Computed values

compound & space group & case & method & remark & result \\
\hline
cubic Na$_{2}$Te & Fm$\bar{3}$m & holes & HSE06 + SOC & - & S (900 K, doping 1e+18 cm⁻³) 775 μV K⁻¹; S (900 K, doping 1e+19 cm⁻³) 576 μV K⁻¹; S (900 K, doping 1e+20 cm⁻³) 379 μV K⁻¹; S (900 K, doping 1e+21 cm⁻³) 192 μV K⁻¹ \\
tetragonal BaAuTeF & P4/nmm & holes & r2SCAN + SOC & The undoped crystal's own electrons and holes change the coefficient by 10 μV/K or more up to 10¹⁸ per cm³ at 900 K, and the second set's often at heavier doping and lower temperature too. Those values hang on the gap, and on giving electrons and holes the same relaxation time. r2SCAN usually makes a gap too narrow. HSE06 gives these bands a gap of 1.33 eV & S (900 K, doping 1e+18 cm⁻³) 323 μV K⁻¹; S (900 K, doping 1e+19 cm⁻³) 450 μV K⁻¹; S (900 K, doping 1e+20 cm⁻³) 263 μV K⁻¹; S (900 K, doping 1e+21 cm⁻³) 98 μV K⁻¹ \\
SrBi2O6 & P-31m & holes & r2SCAN + SOC & The holes are so heavy that they may hop rather than move in bands, which the calculation assumes & S (900 K, doping 1e+18 cm⁻³) 891 μV K⁻¹; S (900 K, doping 1e+19 cm⁻³) 693 μV K⁻¹; S (900 K, doping 1e+20 cm⁻³) 495 μV K⁻¹; S (900 K, doping 1e+21 cm⁻³) 298 μV K⁻¹ \\
tetragonal Ca$_{4}$GeP$_{4}$ & P4$_{2}$/nmc & holes & r2SCAN + SOC & The undoped crystal's own electrons and holes change the coefficient by 10 μV/K or more up to 10¹⁹ per cm³ at 600 K and up to 10²⁰ at 900 K, and the second set's often at heavier doping and lower temperature too. Those values, of which some even have their sign reversed, hang on the gap, and on giving electrons and holes the same relaxation time. r2SCAN usually makes a gap too narrow. HSE06 gives these bands a gap of 0.79 eV & S (900 K, doping 1e+18 cm⁻³) -87 μV K⁻¹; S (900 K, doping 1e+19 cm⁻³) 60 μV K⁻¹; S (900 K, doping 1e+20 cm⁻³) 304 μV K⁻¹; S (900 K, doping 1e+21 cm⁻³) 143 μV K⁻¹ \\
tetragonal SrCaZnN$_{2}$ & I4mm & electrons & HSE06 + SOC & - & S (900 K, doping 1e+18 cm⁻³) -749 μV K⁻¹; S (900 K, doping 1e+19 cm⁻³) -552 μV K⁻¹; S (900 K, doping 1e+20 cm⁻³) -362 μV K⁻¹; S (900 K, doping 1e+21 cm⁻³) -196 μV K⁻¹ \\
Mg5Se4S & Immm & electrons & HSE06 + SOC & - & S (900 K, doping 1e+18 cm⁻³) -576 μV K⁻¹; S (900 K, doping 1e+19 cm⁻³) -378 μV K⁻¹; S (900 K, doping 1e+20 cm⁻³) -190 μV K⁻¹ \\
hexagonal Zn$_{2}$Mo$_{3}$O$_{8}$ & P6$_{3}$mc & holes & r2SCAN+U + SOC & The holes are so heavy that they may hop rather than move in bands, which the calculation assumes & S (900 K, doping 1e+18 cm⁻³) 872 μV K⁻¹; S (900 K, doping 1e+19 cm⁻³) 674 μV K⁻¹; S (900 K, doping 1e+20 cm⁻³) 476 μV K⁻¹; S (900 K, doping 1e+21 cm⁻³) 277 μV K⁻¹ \\
monoclinic Bi$_{3}$AsSe$_{3}$ & P2$_{1}$/m & holes & r2SCAN + SOC & The undoped crystal's own electrons and holes change the coefficient by 10 μV/K or more up to 10¹⁹ per cm³ at 300 K, up to 10²⁰ at 600 K and up to 10²⁰ at 900 K, and the second set's often at heavier doping and lower temperature too. Those values, of which some even have their sign reversed, hang on the gap, and on giving electrons and holes the same relaxation time. r2SCAN usually makes a gap too narrow. HSE06 gives these bands a gap of 0.04 eV & S (900 K, doping 1e+18 cm⁻³) -60 μV K⁻¹; S (900 K, doping 1e+19 cm⁻³) -45 μV K⁻¹; S (900 K, doping 1e+20 cm⁻³) 84 μV K⁻¹; S (900 K, doping 1e+21 cm⁻³) 120 μV K⁻¹ \\